Computed values

We ran r²SCAN with spin–orbit coupling on Ba$_3$Bi$_2$O$_6$ (No. 139) (remark: The undoped crystal's own electrons and holes change the coefficient by 10 μV/K or more up to 10¹⁸ per cm³ at 600 K and up to 10¹⁹ at 900 K, and the second set's often at heavier doping and lower temperature too. Those values hang on the gap, and on giving electrons and holes the same relaxation time. r2SCAN usually makes a gap too narrow. HSE06 gives these bands a gap of 1.00 eV) and found that its intrinsic a-axis conductivity per unit relaxation time (σ$_a$/τ) at T = 600 K is 0.033 ×10¹⁸ per Ω m s, its intrinsic a-axis conductivity per unit relaxation time (σ$_a$/τ) at T = 900 K is 0.41 ×10¹⁸ per Ω m s, its intrinsic c-axis conductivity per unit relaxation time (σ$_c$/τ) at T = 600 K is 0.00017 ×10¹⁸ per Ω m s and its intrinsic c-axis conductivity per unit relaxation time (σ$_c$/τ) at T = 900 K is 0.0017 ×10¹⁸ per Ω m s. We ran r²SCAN with spin–orbit coupling on Cs$_2$Pt$_3$Se$_4$ (No. 69) and found that its intrinsic a-axis conductivity per unit relaxation time (σ$_a$/τ) at T = 900 K is 0.0014 ×10¹⁸ per Ω m s, its intrinsic electrical conductivity in the b direction divided by the relaxation time at 900 K is 0.0012 ×10¹⁸ per Ω m s and its intrinsic c-axis conductivity per unit relaxation time (σ$_c$/τ) at T = 900 K is 0.0011 ×10¹⁸ per Ω m s. When ZnIn$_2$TeS$_3$ (No. 1) is calculated with r²SCAN with spin–orbit coupling, the relaxation-time-normalized electrical conductivity of the undoped crystal along its most conductive axis at 900 K is 0.00056 ×10¹⁸ per Ω m s, the second-largest eigenvalue of the σ/τ tensor at zero doping and 900 K is 0.00032 ×10¹⁸ per Ω m s and the σ/τ (no doping, third principal direction, T = 900 K) is 0.00032 ×10¹⁸ per Ω m s. We ran HSE06 with spin–orbit coupling on CaLa$_2$Te$_4$ (No. 122) and found that its intrinsic a-axis conductivity per unit relaxation time (σ$_a$/τ) at T = 900 K is 0.00043 ×10¹⁸ per Ω m s and its intrinsic c-axis conductivity per unit relaxation time (σ$_c$/τ) at T = 900 K is 0.00039 ×10¹⁸ per Ω m s. When GaAl$_2$Te$_3$ (No. 12) is calculated with r²SCAN with spin–orbit coupling, the σ/τ at zero doping and T = 900 K is 0.00060 ×10¹⁸ per Ω m s. When GeAsTe$_3$ (No. 162) is calculated with r²SCAN with spin–orbit coupling (remark: The undoped crystal's own electrons and holes change the coefficient by 10 μV/K or more up to 10¹⁹ per cm³ at 600 K and up to 10²⁰ at 900 K, and the second set's often at heavier doping and lower temperature too. Those values, of which some even have their sign reversed, hang on the gap, and on giving electrons and holes the same relaxation time. r2SCAN usually makes a gap too narrow. HSE06 gives these bands a gap of 0.53 eV), the σ/τ at zero doping and T = 300 K is 0.0033 ×10¹⁸ per Ω m s, the σ/τ at zero doping and T = 600 K is 0.23 ×10¹⁸ per Ω m s and the σ/τ at zero doping and T = 900 K is 1.2 ×10¹⁸ per Ω m s. When AgHgSbSe$_2$ (No. 11) is calculated with r²SCAN with spin–orbit coupling (remark: The undoped crystal's own electrons and holes change the coefficient by 10 μV/K or more up to 10¹⁸ per cm³ at 300 K, up to 10¹⁹ at 600 K and up to 10²⁰ at 900 K, and the second set's often at heavier doping and lower temperature too. Those values, of which some even have their sign reversed, hang on the gap, and on giving electrons and holes the same relaxation time. r2SCAN usually makes a gap too narrow. HSE06 gives these bands a gap of 0.33 eV), the σ/τ (no doping, third principal direction, T = 300 K) is 0.011 ×10¹⁸ per Ω m s, the σ/τ (no doping, third principal direction, T = 600 K) is 0.34 ×10¹⁸ per Ω m s and the σ/τ (no doping, third principal direction, T = 900 K) is 1.3 ×10¹⁸ per Ω m s. When hexagonal gallium telluride is calculated with HSE06 with spin–orbit coupling, the σ/τ at zero doping and T = 600 K is 0.0022 ×10¹⁸ per Ω m s and the σ/τ at zero doping and T = 900 K is 0.051 ×10¹⁸ per Ω m s. When 1T-platinum disulfide is calculated with r²SCAN with spin–orbit coupling (remark: The undoped crystal's own electrons and holes change the coefficient by 10 μV/K or more up to 10¹⁸ per cm³ at 600 K and up to 10¹⁹ at 900 K, and the second set's often at heavier doping and lower temperature too. Those values, of which some even have their sign reversed, hang on the gap, and on giving electrons and holes the same relaxation time. r2SCAN usually makes a gap too narrow. HSE06 gives these bands a gap of 1.30 eV), the σ/τ at zero doping and T = 600 K is 0.0067 ×10¹⁸ per Ω m s and the σ/τ at zero doping and T = 900 K is 0.20 ×10¹⁸ per Ω m s. When Mg$_3$Ta$_6$O$_{11}$ (No. 164) is calculated with HSE06 with spin–orbit coupling, the intrinsic a-axis conductivity per unit relaxation time (σ$_a$/τ) at T = 600 K is 0.00010 ×10¹⁸ per Ω m s, the intrinsic a-axis conductivity per unit relaxation time (σ$_a$/τ) at T = 900 K is 0.0078 ×10¹⁸ per Ω m s, the intrinsic c-axis conductivity per unit relaxation time (σ$_c$/τ) at T = 600 K is 9e-05 ×10¹⁸ per Ω m s and the intrinsic c-axis conductivity per unit relaxation time (σ$_c$/τ) at T = 900 K is 0.0062 ×10¹⁸ per Ω m s. We ran r²SCAN with spin–orbit coupling on BaCu4S3 (Cmcm) (remark: The undoped crystal's own electrons and holes change the coefficient by 10 μV/K or more up to 10¹⁸ per cm³ at 300 K, up to 10¹⁹ at 600 K and up to 10²⁰ at 900 K, and the second set's often at heavier doping and lower temperature too. Those values, of which some even have their sign reversed, hang on the gap, and on giving electrons and holes the same relaxation time. r2SCAN usually makes a gap too narrow. HSE06 gives these bands a gap of 0.88 eV) and found that its intrinsic a-axis conductivity per unit relaxation time (σ$_a$/τ) at T = 300 K is 0.046 ×10¹⁸ per Ω m s, its intrinsic a-axis conductivity per unit relaxation time (σ$_a$/τ) at T = 600 K is 0.75 ×10¹⁸ per Ω m s, its intrinsic a-axis conductivity per unit relaxation time (σ$_a$/τ) at T = 900 K is 2.4 ×10¹⁸ per Ω m s, its intrinsic electrical conductivity in the b direction divided by the relaxation time at 300 K is 0.016 ×10¹⁸ per Ω m s, its intrinsic electrical conductivity in the b direction divided by the relaxation time at 600 K is 0.26 ×10¹⁸ per Ω m s and its intrinsic electrical conductivity in the b direction divided by the relaxation time at 900 K is 0.82 ×10¹⁸ per Ω m s. When ScAl$_3$C$_3$ (No. 194) is calculated with HSE06 with spin–orbit coupling, the intrinsic a-axis conductivity per unit relaxation time (σ$_a$/τ) at T = 600 K is 0.0043 ×10¹⁸ per Ω m s, the intrinsic a-axis conductivity per unit relaxation time (σ$_a$/τ) at T = 900 K is 0.089 ×10¹⁸ per Ω m s, the intrinsic c-axis conductivity per unit relaxation time (σ$_c$/τ) at T = 600 K is 0.0076 ×10¹⁸ per Ω m s and the intrinsic c-axis conductivity per unit relaxation time (σ$_c$/τ) at T = 900 K is 0.14 ×10¹⁸ per Ω m s.